Task: estimate the PBEsol + SOC result for FeSi-type PtGa.
Answer: phonon-limited resistivity at 300 K 34.0 μΩ cm